r2SCAN run on SrPdAs₂ (space group Cmcm, orthorhombic) finished: Sr 4d projected DOS at the Fermi level (states/eV per Sr atom) = 0.15, Pd 4d projected DOS at the Fermi level (states/eV per Pd atom) = 0.26, As 4s projected DOS at the Fermi level (states/eV per As atom) = 0.031, As 4p projected DOS at the Fermi level (states/eV per As atom) = 0.35
HSE06 run on MoRuIrO₆ (space group P3m1, trigonal) finished: net spin moment = 0.21 Bohr magnetons per atom
r2SCAN run on TiNiRhSn (space group I-4m2, tetragonal) finished: Curie point temperature = 241 K, molecular-field ordering temperature = 278 K, ΘCW = 278 K, total magnon bandwidth W_mag = 181 meV
r²SCAN+rVV10 run on Fr₅Br₄F (space group I4, tetragonal) finished: minimum Fr–F interatomic distance = 2.94 Å, minimum Fr–Br interatomic distance = 3.56 Å
r²SCAN+rVV10 run on SrCd₅Cl₁₂ (space group C2/m, monoclinic) finished: formation energy per atom = -1.65 eV/atom
r2SCAN run on interface between YPd₃ and Si(111) finished: specific interfacial energy = 0.39 J/m2
r2SCAN run on La₃Pd₄As₄ (space group Immm, orthorhombic) (remark: metallic, and in good metals electrons carry most of the heat) finished: Pugh ratio (K/G) = 2.26, longitudinal sound velocity = 4.46 km/s, transverse sound velocity = 2.35 km/s, Debye-averaged speed of sound = 2.63 km/s, θ_Debye = 282 K, κph,min = 0.66 W/(m K)
r²SCAN+rVV10 run on FeTa₂S₆ (space group Cm, monoclinic) finished: energy of exfoliation = 21.97 meV Å⁻²
r2SCAN run on Sc2CoCuSn2 (space group P3m1) finished: density of states at the Fermi level = 0.46 per eV per atom
r²SCAN+rVV10 run on C6H12N2O3 (space group P-1) finished: [110]-direction electron mass = 2.1 m_0, effective mass of electrons along the ab-plane normal = 21 m_0, electron effective mass at 4° from [1−10] = 45 m_0
HSE06 run on ZrCoNiGa (space group Imm2) finished: density of states within about 0.4 eV of the Fermi energy = 0.130 states/eV per atom, spin polarisation near the Fermi level = 96.98 %, largest local magnetic moment (spin contribution) = 1.676 μB
r2SCAN run on ScPtCu (space group Cmcm, orthorhombic) finished: stiffness coefficient c11 = 212 GPa, stiffness coefficient c12 = 130 GPa, stiffness coefficient c13 = 144 GPa, stiffness coefficient c22 = 189 GPa, stiffness coefficient c23 = 101 GPa, stiffness coefficient c33 = 205 GPa
r2SCAN run on Y₂Co₁₅Al₂ (space group R-3m, rhombohedral) finished: saturation magnetic polarisation Js = 1.12 T, spin polarization at the Fermi level = -46 %
HSE06 run on KCuGa₂Cl₈ (space group P-3, trigonal) finished: calculated minimum direct band gap = 3.64 eV, calculated band gap with SOC = 3.60 eV
r²SCAN+rVV10 run on Na₃La₂NdTe₆ (space group C2/m, monoclinic) finished: minimum Nd–Te interatomic distance = 3.18 Å, minimum La–Te interatomic distance = 3.22 Å, minimum Na–Te interatomic distance = 3.24 Å
r2SCAN run on LiAg3Te2 (space group P21/c) finished: formation energy per atom = -0.32 eV/atom